DFT results

formula  symmetry  system  method  result
ilmenite-type ZnGeO$_{3}$  -  -  r2SCAN  mass per unit volume 6.26 g/cm^3; cohesive energy per atom 4.53 eV atom⁻¹
Zr3Cu2Zn  Fd-3m  -  r2SCAN  superconducting energy gap 1.2 meV; superconducting gap spread 35 %; London length λ$_{L}$ 120 nm; coherence length in the superconducting state 18 nm; phonon-enhanced Sommerfeld coefficient 25 mJ/(K² mol of formula units); DOS at E$_{F}$ summed over both spin channels 0.87 per eV per atom
2H-WSe$_{2}$  No. 194  -  HSE06+SOC  σ$_{a}$/τ (undoped, 900 K) 0.0027 ×10¹⁸ per Ω m s; c-axis electrical conductivity per relaxation time σ/τ of the undoped material at 900 K 0.0016 ×10¹⁸ per Ω m s
SrPt$_{3}$Al$_{2}$  No. 191  neutral platinum vacancy, Pt-rich limit  r2SCAN  E$_{f}$ 2.54 eV
Li9BiSb2  Immm  +1.5% biaxial strain in the (001) plane  r2SCAN  hole effective mass (harmonic mean over directions) 0.285 m_0; strain energy 2.158 meV per atom; mean in-plane stress (negative in compression) 1.241 GPa
Mg$_{2}$Ir$_{3}$PdSi$_{4}$  No. 115  -  r2SCAN  DOS(E$_{F}$) (with SOC) 0.34 per eV per atom
L10 VPt  -  (100) in-plane biaxial strain of +4.5%, no out-of-plane cell relaxation  HSE12s  calculated band-gap energy 0.00 eV
Cu$_{3}$Al  No. 223  -  r2SCAN  plasma frequency 5.83 eV; root-mean-square Fermi velocity 7.44 ×10⁵ m/s; resistivity–mean free path product (ρλ) 11.7 ×10⁻¹⁶ Ω m²